First-principles data

According to PBE, tetragonal As1 K1 Mg1 in P4/nmm has a magnetic moment of 0.00 μB per atom.
According to r2SCAN, Ba6Zn5Ga5Si2 in P-6m2 has a magnetic moment of 0.00 μB per atom.
According to r2SCANh, monoclinic Fe1 Na4 O4 in C2/c has a magnetic moment of 0.44 μB per atom.
At the r2SCAN+U level, mawbyite (PbFe2(AsO4)2(OH)2) shows a magnetic moment of 0.00 μB per atom.
At the r2SCAN level, CrO(OH) in Pnma shows a magnetic moment of 0.00 μB per atom.
At the r2SCAN level, Cu3N2I3 in Pmma shows a magnetic moment of 0.00 μB per atom.
According to PBEsol, tetragonal As2 K1 Zn2 in I4/mmm has a magnetic moment of 0.00 μB per atom.
According to r2SCAN, GaAl2B3 in P-3m1 has a magnetic moment of 0.00 μB per atom.
At the r2SCAN+rVV10 level, monoclinic Bi1 Cs1 O2 in C2/c shows a magnetic moment of 0.00 μB per atom.
According to r2SCAN, GaSbO4 in Cmmm has a magnetic moment of 0.00 μB per atom.
According to r2SCAN, tetragonal Al1 Na1 O2 in I-42d has a magnetic moment of 0.00 μB per atom.
According to PBE, LuPt2 in P63/mmc has a magnetic moment of 0.00 μB per atom.
According to r2SCAN+U, orthorhombic Mn1 O3 Tb1 in Pnma (remark: 4f moments left out) has a magnetic moment of 0.80 μB per atom.
According to PBE, cubic Ce1 Cu2 In1 in Fm-3m has a magnetic moment of 0.13 μB per atom.
According to r2SCAN, tetragonal As4 Mg1 Na1 P1 Si1 in I-4 has a magnetic moment of 0.00 μB per atom.
At the r2SCAN+rVV10 level, tetragonal As1 Mn2 Te1 in I4/mmm shows a magnetic moment of 0.00 μB per atom.